* Bi7Ta3O18 (space group P1), Ge on Bi's site: the study of a defect in HSE06 (with r²SCAN's lattice and size correction) EC − ED (HSE06) 1.19 eV, HSE06 acceptor ionisation energy of the defect, measured from the top of the valence band 2.50 eV, depth of the deepest CTL from the closest band edge (HSE06 hybrid functional) 1.19 eV
* Cu3 La1 S3 (space group Pnma), H interstitial: the study of a defect in HSE06 (with r²SCAN's lattice and size correction) EC − ED (HSE06) 1.18 eV, HSE06 acceptor ionisation energy of the defect, measured from the top of the valence band 0.69 eV, depth of the deepest CTL from the closest band edge (HSE06 hybrid functional) 0.69 eV, HSE06 formation energy of H_i⁺ at the VBM (H2 gas reference) 1.12 eV
* Cl3 Cs1 Hg1 (space group P3_2), S atom occupying a Cl lattice site: the study of a defect in HSE06 (on r²SCAN+rVV10's structures) EC − ED (HSE06) 0.91 eV, HSE06 acceptor ionisation energy of the defect, measured from the top of the valence band 1.28 eV, depth of the deepest CTL from the closest band edge (HSE06 hybrid functional) 0.91 eV
* MgZnTe2 (space group I-42d), interstitial H: the study of a defect in HSE06 (with r²SCAN's lattice and size correction) EC − ED (HSE06) 1.41 eV, HSE06 acceptor ionisation energy of the defect, measured from the top of the valence band 1.32 eV, depth of the deepest CTL from the closest band edge (HSE06 hybrid functional) 1.32 eV, HSE06 formation energy of H_i⁺ at the VBM (H2 gas reference) 0.79 eV
* Ba1 O6 Ta2 (space group P-31m), Bi atom occupying a Ba lattice site: the study of a defect in HSE06 (with r²SCAN's lattice and size correction) EC − ED (HSE06) 1.57 eV, HSE06 acceptor ionisation energy of the defect, measured from the top of the valence band 4.71 eV, depth of the deepest CTL from the closest band edge (HSE06 hybrid functional) 1.57 eV
* Cs3 Hg1 In1 S3 Te1 (space group P2_1/c), S vacancy: the study of a defect in HSE06 (with r²SCAN's lattice and size correction) EC − ED (HSE06) 1.81 eV, HSE06 acceptor ionisation energy of the defect, measured from the top of the valence band 2.19 eV, depth of the deepest anion vacancy level from the nearest band edge (HSE06) 0.65 eV
* Be1 Hg1 Te2 (space group I-42d), H interstitial: the study of a defect in HSE06 (with r²SCAN+rVV10's lattice and size correction) EC − ED (HSE06) 0.87 eV, HSE06 acceptor ionisation energy of the defect, measured from the top of the valence band 1.04 eV, depth of the deepest CTL from the closest band edge (HSE06 hybrid functional) 0.87 eV, HSE06 formation energy of H_i⁺ at the VBM (H2 gas reference) 1.09 eV